DFT results

rocksalt SrPo
functional: r²SCAN+rVV10
cell volume V (8 atoms): 316.3 Å³

Sr₄Al₅La (space group P4/mmm)
functional: MACE-MPA-0 (machine-learned potential)
unit cell volume (Z = 1): 296.3 Å³

YPd₃Zn₂ (space group P6₃/mmc)
functional: r²SCAN
conventional cell volume (12 atoms): 202.6 Å³
volume per atom: 16.88 Å³

Heusler LiNi₂Sn
functional: PBEsol
volume of the conventional unit cell (Z = 4): 207.3 Å³

BaYTl₂ (space group P4/mmm)
functional: r²SCAN+rVV10
volume of the conventional unit cell: 126.1 Å³
number of atoms in the cell: 4

CrTaO₄ (space group I4₁md)
functional: r²SCAN+rVV10
volume of the unit cell: 258.7 Å³
number of formula units Z: 4
volume per atom: 10.78 Å³

HfPdAs (space group P6̄2m)
functional: LAK
unit-cell volume: 157.8 Å³
number of atoms in the cell: 9

Na4MoN2O2 (space group P-1)
functional: HSE06
cell volume: 270.6 Å³
number of formula units Z: 2

TiNbAlN (space group P6̄m2)
functional: SevenNet-l3i5 (machine-learned potential)
unit cell volume (8 atoms): 111.7 Å³

BAl₂As₃ (space group P3m1)
functional: PBEsol
cell volume V (6 atoms): 118.9 Å³

EuNdCuS₃ (space group Pnma)
functional: PBE+U
conventional cell volume (24 atoms): 523.0 Å³

CrCu3Se4 (space group P-43m)
functional: MACE-MPA-0 (machine-learned potential)
unit cell volume (Z = 1): 185.7 Å³

MoCu₃ (space group P1̄)
functional: r²SCAN
cell volume (Z = 18): 907.2 Å³

AsSb (space group R3m)
functional: r²SCAN
unit cell volume (hexagonal axes): 158.9 Å³
number of atoms in the cell: 6

Cd₆Si₂As₅Cl₅ (space group C2)
functional: r²SCAN
volume of the unit cell: 922.3 Å³
number of atoms in the cell: 36

Ti₈Rh₃B₆ (space group Cmmm)
functional: r²SCAN
unit cell volume (34 atoms): 395.8 Å³
volume per atom: 11.64 Å³